First-principles data

Sr2AgBi (P4/mmm); r²SCAN+rVV10; principal EFG component V_zz at the Bi site -16.1 ×10²¹ V/m²; EFG asymmetry parameter η at the Bi site 0.00; magnitude of e²qQ/h at the Bi site 165 MHz; highest pure quadrupole resonance frequency of bismuth 27.4 MHz
La1 Mg5 Rh6 (Cmmm); r²SCAN; principal EFG component V_zz at the La site 3.30 ×10²¹ V/m²; EFG asymmetry parameter η at the La site 0.69; magnitude of e²qQ/h at the La site 16.4 MHz; highest pure quadrupole resonance frequency of lanthanum 3.34 MHz
RbPrTe4 (P4/nbm); r²SCAN+rVV10; principal EFG component V_zz at the Rb site -1.48 ×10²¹ V/m²; EFG asymmetry parameter η at the Rb site 0.00; magnitude of e²qQ/h at the Rb site 4.76 MHz; highest pure quadrupole resonance frequency of rubidium 2.38 MHz; principal EFG component V_zz at the Te site 72.8 ×10²¹ V/m²; EFG asymmetry parameter η at the Te site 0.14
Ag1 Br4 Cs5 (I4/mmm); r²SCAN+rVV10; principal EFG component V_zz at the Ag site 0.11 ×10²¹ V/m²; EFG asymmetry parameter η at the Ag site 0.00
Bi1 Cl6 Na1 Sn1 (P-31c); r²SCAN+rVV10; principal EFG component V_zz at the Na site 0.04 ×10²¹ V/m²; EFG asymmetry parameter η at the Na site 0.00; magnitude of e²qQ/h at the Na site 0.102 MHz; highest pure quadrupole resonance frequency of sodium 0.051 MHz; principal EFG component V_zz at the Bi site 3.66 ×10²¹ V/m²; EFG asymmetry parameter η at the Bi site 0.00
Ag3 Ba4 Pd1 (Pmm2); r²SCAN; principal EFG component V_zz at the Pd site -5.01 ×10²¹ V/m²; EFG asymmetry parameter η at the Pd site 0.85; magnitude of e²qQ/h at the Pd site 79.9 MHz; highest pure quadrupole resonance frequency of palladium 21.7 MHz
C12H16Br2N4NiO4 (P2_1/c); r²SCAN+rVV10; principal EFG component V_zz at the Ni site -6.65 ×10²¹ V/m²; EFG asymmetry parameter η at the Ni site 0.97; magnitude of e²qQ/h at the Ni site 26.0 MHz; highest pure quadrupole resonance frequency of nickel 14.9 MHz; principal EFG component V_zz at the Br site -5.67 ×10²¹ V/m²; EFG asymmetry parameter η at the Br site 0.78
F4 H3 Tl1 (R-3c); r²SCAN; principal EFG component V_zz at the Tl site 2.58 ×10²¹ V/m²; EFG asymmetry parameter η at the Tl site 0.00; principal EFG component V_zz at the H site 2.54 ×10²¹ V/m²; EFG asymmetry parameter η at the H site 0.01; magnitude of e²qQ/h at the H site 0.175 MHz; highest pure quadrupole resonance frequency of hydrogen 0.132 MHz
C1 In2 Ni6 (Fm-3m); r²SCAN; principal EFG component V_zz at the Ni site 1.46 ×10²¹ V/m²; EFG asymmetry parameter η at the Ni site 0.00; magnitude of e²qQ/h at the Ni site 5.71 MHz; highest pure quadrupole resonance frequency of nickel 2.85 MHz; principal EFG component V_zz at the In site 0.00 ×10²¹ V/m²; principal EFG component V_zz at the C site 0.00 ×10²¹ V/m²
CoNiPt6 (P4/mmm); r²SCAN; principal EFG component V_zz at the Co site -1.59 ×10²¹ V/m²; EFG asymmetry parameter η at the Co site 0.00; magnitude of e²qQ/h at the Co site 16.1 MHz; highest pure quadrupole resonance frequency of cobalt 3.45 MHz; principal EFG component V_zz at the Ni site -7.31 ×10²¹ V/m²; EFG asymmetry parameter η at the Ni site 0.00
Pd2 Sr5 Zn5 (C2/m); r²SCAN; principal EFG component V_zz at the Pd site 5.95 ×10²¹ V/m²; EFG asymmetry parameter η at the Pd site 0.14; magnitude of e²qQ/h at the Pd site 94.9 MHz; highest pure quadrupole resonance frequency of palladium 28.4 MHz
TiP-type HfAs (P6_3/mmc); r²SCAN; principal EFG component V_zz at the Hf site -8.20 ×10²¹ V/m²; EFG asymmetry parameter η at the Hf site 0.00; magnitude of e²qQ/h at the Hf site 668 MHz; highest pure quadrupole resonance frequency of hafnium 143 MHz